According to HSE06 + SOC, HgGeS (space group Pmmn) has a Seebeck coefficient S of the undoped material at 300 K of -3 μV K⁻¹, a Seebeck coefficient S of the undoped material at 600 K of -5 μV K⁻¹ and a Seebeck coefficient S of the undoped material at 900 K of -10 μV K⁻¹.
According to r²SCAN + SOC, copper indium aluminum sulfide (Cu2InAlS4) (space group I-42m) (remark: The undoped crystal's own electrons and holes change the coefficient by 10 μV/K or more up to 10¹⁸ per cm³ at 900 K, and the second set's often at heavier doping and lower temperature too. Those values hang on the gap, and on giving electrons and holes the same relaxation time. r2SCAN usually makes a gap too narrow. HSE06 gives these bands a gap of 1.75 eV) has an intrinsic a-axis thermopower at 600 K of -498 μV K⁻¹, an intrinsic a-axis thermopower at 900 K of -334 μV K⁻¹, a c-axis Seebeck coefficient α_c (undoped, T = 600 K) of -521 μV K⁻¹ and a c-axis Seebeck coefficient α_c (undoped, T = 900 K) of -355 μV K⁻¹.
At the HSE06 + SOC level, In1 Se3 Te1 (space group P21/m) shows a S (undoped, third-best conducting axis, 300 K) of 68 μV K⁻¹, a S (undoped, third-best conducting axis, 600 K) of 190 μV K⁻¹ and a S (undoped, third-best conducting axis, 900 K) of 214 μV K⁻¹.
According to r²SCAN + SOC, Ca2 O1 P2 Sr2 (space group I4/mmm) has a Seebeck coefficient S of the undoped material at 900 K of -384 μV K⁻¹.
According to HSE06 + SOC, barium triselenide (BaSe3) (space group P-421m) has an intrinsic a-axis thermopower at 900 K of -562 μV K⁻¹ and a c-axis Seebeck coefficient α_c (undoped, T = 900 K) of -742 μV K⁻¹.
According to HSE06 + SOC, magnesium zirconium titanium nitride (Mg3Zr2TiN6) (space group C2/m) has a Seebeck coefficient S of the undoped material at 900 K of -364 μV K⁻¹.